Computed values

Compound & Space group & System & Theory & Electron effective mass [m₀] \\
\hline
InSrCsBr$_{6}$ & #149 & - & DFT (r2SCAN) & 0.81 \\
MgCu$_{2}$Sr$_{2}$O$_{2}$Se$_{2}$ & #139 & pressure: 4 GPa & DFT (PBEsol) & 0.20 \\
scheelite-type AgTcO4 & I41/a & - & DFT (r2SCAN) & 1.40 \\
B17H17S2 & P-1 & - & r2SCAN+rVV10 & 5.30 \\